DFT results

PBEsol run on RuCoNi₂Si₈ (Cm, no. 8) finished: unit cell volume = 317.7 Å³, number of atoms in the cell = 24, volume per atom = 13.24 Å³
r2SCAN+D3(BJ) run on Na₂ThCl₆ (P3̄1m, no. 162) finished: unit cell volume = 255.2 Å³, number of formula units Z = 1
rVV10 run on Nb2SnS6 (P-3m1) finished: unit cell volume = 190.2 Å³, number of formula units Z = 1, volume per atom = 21.13 Å³
r2SCAN run on Sc₄AlN₅ (Immm, no. 71) finished: unit cell volume = 216.2 Å³, number of formula units Z = 2
r2SCAN+U run on Na2NiPdF6 (Pc) finished: unit cell volume (20 atoms) = 252.2 Å³, volume per atom = 12.61 Å³
PBE+D3(BJ) run on Hf₂Sn₃S₅Se₅ (P3m1, no. 156) finished: unit cell volume (Z = 1) = 355.1 Å³, volume per atom = 23.67 Å³
AM05 run on L11 PtPd (R-3m) finished: unit cell volume (hexagonal axes) = 87.80 Å³, number of formula units Z = 3, volume per atom = 14.63 Å³
PBEsol run on CsPbSe3 (P-1) finished: unit cell volume (Z = 2) = 363.1 Å³